Calculated properties

When wurtzite Si0.5Ge0.5 (P63mc, no. 186) is calculated with PET-OMat-S (machine-learned potential), the lowest optical phonon at the zone centre (negative if imaginary) is 72.84 cm⁻¹.
We ran r2SCAN on YWN3 (Pm, no. 6) and found that its isochoric specific heat at 298 K is 0.288 J/(g K).
When Li2MgGeO4 (Pmn21, no. 31) (at 300 K) is calculated with r2SCAN, the median speed (heat carriers along the worst direction) is 2.5 km/s and the median lifetime (heat carriers along the worst direction) is 21 ps.
We ran PBEsol on Y3Pt4As4 (Immm, no. 71) and found that its energy of formation is -1.00 eV per atom.
We ran HSE06 on an As substitutional on S (AsS) (next to 3 Cr and 1 In) in CuInCr4S8 (F-43m, no. 216) (1 in 16) (remark: doubtful: it includes the strain energy of another functional's geometry) and found that its substitution energy is 2.34 eV.
When WIrB4 (P-6m2) is calculated with r2SCAN, the wavelength (dip in reflectance) is 630 nm and the reflectance (dip in reflectance) is 35 %.
We ran r2SCANh on half-Heusler HfCoSb and found that its theoretical least direct gap is 2.64 eV.
When the Pt3Ni2Au(110) surface (P4/mmm, no. 123) (5.8 Å film) is calculated with PBEsol, the work function is 5.50 eV.